First-principles data

1. Sc6SnGe2S3 [C2/m, No. 12]: r²SCAN unit cell volume (Z = 2) 483.6 Å³
2. Sn2ClF5 [I4mm]: SevenNet-0 (machine-learned potential) unit cell volume 368.1 Å³, number of atoms in the cell 16
3. Hf2MnFe3 [R-3m, No. 166]: MACE-MPA-0 (machine-learned potential) unit cell volume (hexagonal axes, 18 atoms) 256.8 Å³
4. CoAg2PdIn2 [P3m1]: GGA-PBEsol unit cell volume (Z = 1) 98.15 Å³
5. CuCoMnF6 [Pc, No. 7]: r2SCAN+U unit cell volume (Z = 4) 399.2 Å³, volume per atom 11.09 Å³
6. RuIrAgCu [P3m1, No. 156]: r²SCAN unit cell volume 56.93 Å³, number of atoms in the cell 4, volume per atom 14.23 Å³
7. HfZrRuZn [I4/mmm, No. 139]: PET-MAD-S 1.6 (machine-learned potential) unit cell volume (16 atoms) 282.2 Å³, volume per atom 17.64 Å³
8. LuGa3 [Pm-3m]: r²SCAN unit cell volume (Z = 1) 72.26 Å³
9. TbBi2O4Cl [P4/mmm, No. 123]: r2SCAN+D4 unit cell volume (8 atoms) 132.8 Å³
10. Sr2ZrSnO6 [Fm-3m, No. 225]: GGA-PBE unit cell volume (40 atoms) 575.4 Å³
11. iron tetraphosphide [C2221, No. 20]: r2SCAN+rVV10 unit cell volume (Z = 4) 279.4 Å³
12. LiZrIrSi [F-43m, No. 216]: TPSS unit cell volume (16 atoms) 236.6 Å³
13. 1T-VSe2 [P-3m1]: r²SCAN unit cell volume (3 atoms) 64.77 Å³
14. AgIn8Ga7Al16O48 [P1, No. 1]: HSE unit cell volume 936.8 Å³, number of formula units Z 1
15. CeOs4P12 [Im-3]: BLYP unit cell volume 565.4 Å³, number of atoms in the cell 34, volume per atom 16.63 Å³
16. InGa2N3 [P3m1, No. 156]: GGA-PBEsol unit cell volume (Z = 1) 76.23 Å³